Calculated properties

We ran r²SCAN on PdV [P4/mmm, tetragonal] and found that its conventional cell volume is 27.84 Å³, its number of atoms in the cell is 2 and its volume per atom is 13.92 Å³.
When RbCsH2Cl4 [I422, tetragonal] is calculated with HSE06, the conventional cell volume is 469.6 Å³, the number of atoms in the cell is 16 and the volume per atom is 29.35 Å³.
We ran r²SCAN on cubic antiperovskite Ba3NAs and found that its conventional cell volume is 158.5 Å³ and its number of atoms in the cell is 5.
We ran PET-OMat-S (machine-learned potential) on Hf4GaGeC2 [P-6m2] and found that its conventional cell volume (Z = 1) is 129.7 Å³.
We ran PBEsol on In2BiP [P-4m2] and found that its conventional cell volume (Z = 1) is 124.6 Å³.
When Ga4BaSe7 [Pc, monoclinic] is calculated with AM05, the conventional cell volume is 639.6 Å³ and the number of atoms in the cell is 24.
When GaNaI4 [I-4, tetragonal] is calculated with MACE-MPA-0 (machine-learned potential), the conventional cell volume is 601.9 Å³, the number of atoms in the cell is 12 and the volume per atom is 50.16 Å³.
When PaO4B [Amm2, orthorhombic] is calculated with r²SCAN+rVV10, the conventional cell volume is 905.4 Å³, the number of atoms in the cell is 60 and the volume per atom is 15.09 Å³.
When Co9GdSi4 [I4/mcm, tetragonal] is calculated with r²SCAN, the conventional cell volume (56 atoms) is 677.0 Å³.
When Al2ZnCu5 [I4/mmm, tetragonal] is calculated with r²SCAN, the conventional cell volume (16 atoms) is 197.9 Å³ and the volume per atom is 12.37 Å³.
We ran PBEsol on VReAs [P4/nmm] and found that its conventional cell volume (Z = 2) is 90.59 Å³.
We ran PBE+U on Pd4Eu3As4 [Pmmm, orthorhombic] and found that its conventional cell volume (Z = 1) is 239.7 Å³.
We ran r²SCAN on paramontroseite VO2 and found that its conventional cell volume (Z = 4) is 126.5 Å³.
When Sn2GaLa8 [C2/m, monoclinic] is calculated with r²SCAN, the conventional cell volume (Z = 2) is 719.0 Å³.
We ran r²SCAN on BiInCu2 [Pmm2, orthorhombic] and found that its conventional cell volume is 80.40 Å³, its number of formula units Z is 1 and its volume per atom is 20.10 Å³.
We ran HSE06 on In2AlAs2Sb [P-3m1] and found that its conventional cell volume is 137.3 Å³, its number of atoms in the cell is 6 and its volume per atom is 22.89 Å³.